We ran PET-OMat-S (machine-learned potential) on NiAuIn₂ in #164 and found that its cell volume V (Z = 1) is 81.71 Å³.

When Ba₂HgAs₂ in #36 is calculated with DFT-r2SCAN, the unit cell volume is 657.3 Å³ and the number of atoms in the cell is 20.